First-principles data

Task: estimate the r²SCAN result for silver sulfoiodide (R3) (remark: signs depend on the cell's orientation).
Answer: electronic contribution to the Pockels coefficient r11 -1.17 pm/V, electronic contribution to the Pockels coefficient r33 -2.35 pm/V, electronic contribution to the Pockels coefficient r51 -0.23 pm/V, electronic contribution to the Pockels coefficient r22 -0.07 pm/V, electronic contribution to the Pockels coefficient r13 -0.23 pm/V and electronic contribution to the Pockels coefficient r41 0.00 pm/V

Q: What does r²SCAN give for Ag2Ga2Se3S (C2) (remark: signs depend on the cell's orientation)?
A: The electronic contribution to the Pockels coefficient r12 is 2.16 pm/V, the electronic contribution to the Pockels coefficient r32 is -1.62 pm/V, the electronic contribution to the Pockels coefficient r43 is -1.60 pm/V, the electronic contribution to the Pockels coefficient r61 is 2.08 pm/V, the electronic contribution to the Pockels coefficient r63 is -1.71 pm/V and the electronic contribution to the Pockels coefficient r52 is -1.72 pm/V.

Q: What does r²SCAN give for disodium hexafluorotitanate (P321) (remark: signs depend on the cell's orientation)?
A: The electronic contribution to the Pockels coefficient r41 is 0.00 pm/V and the electronic contribution to the Pockels coefficient r11 is -0.02 pm/V.

Task: estimate the r²SCAN result for lanthanum calcium oxoborate (Cm) (remark: signs depend on the cell's orientation).
Answer: electronic contribution to the Pockels coefficient r42 -0.49 pm/V, electronic contribution to the Pockels coefficient r33 0.33 pm/V, electronic contribution to the Pockels coefficient r21 -0.72 pm/V, electronic contribution to the Pockels coefficient r31 0.47 pm/V, electronic contribution to the Pockels coefficient r53 0.45 pm/V and electronic contribution to the Pockels coefficient r11 0.01 pm/V

Task: estimate the r²SCAN and r²SCAN+rVV10 result for InTe (R3m) (remark: signs depend on the cell's orientation).
Answer: electronic contribution to the Pockels coefficient r22 -3.39 pm/V, electronic contribution to the Pockels coefficient r33 0.13 pm/V, electronic contribution to the Pockels coefficient r51 0.24 pm/V and electronic contribution to the Pockels coefficient r13 0.22 pm/V

Task: estimate the r²SCAN and r²SCAN+rVV10 result for zinc aluminum telluride (P-42m) (remark: signs depend on the cell's orientation).
Answer: electronic contribution to the Pockels coefficient r63 -2.72 pm/V and electronic contribution to the Pockels coefficient r41 -2.70 pm/V

Q: What does r²SCAN give for Cu3MgScSe4 (P-43m) (remark: signs depend on the cell's orientation)?
A: The electronic contribution to the Pockels coefficient r41 is 1.02 pm/V.

Q: What does r²SCAN give for Sr4Bi6O19 (I23) (remark: signs depend on the cell's orientation)?
A: The electronic contribution to the Pockels coefficient r41 is -0.06 pm/V.